r²SCAN+U gives Mo3(P2O7)2 (space group P1) a unit cell volume (Z = 1) of 274.9 Å³.

SG4 predicts that monoclinic Ba-Ca-Sr-Mg compound Ba2Ca4Sr3Mg3 (space group C2/m, #12) has a unit cell volume (Z = 2) of 1002 Å³.

r2SCAN meta-GGA predicts that tetragonal VZrCN (space group P4/mmm, #123) (remark: doubtful) has a unit cell volume of 43.83 Å³ and a number of formula units Z of 1.

optB86b-vdW gives Y4Se7 (space group P-42m) a unit cell volume (Z = 1) of 262.2 Å³ and a volume per atom of 23.84 Å³.

r2SCAN meta-GGA predicts that rhombohedral sodium samarium dysprosium sulfide (Na4SmDy3S8) (space group R-3m, #166) has a unit cell volume (hexagonal axes, 48 atoms) of 1097 Å³.

r²SCAN+U+rVV10 predicts that BiCo2GaO5 (space group P21/c) has a unit cell volume (Z = 4) of 469.1 Å³.

r2SCAN meta-GGA predicts that Zn3CdIr4Rh4Al4 (space group P-43m) has a unit cell volume of 220.7 Å³ and a number of atoms in the cell of 16.

PET-OMAD-S (machine-learned potential) gives rhombohedral ordered Mg0.2Hg0.8S (space group R3m, #160) a unit cell volume (hexagonal axes) of 742.1 Å³ and a number of atoms in the cell of 30.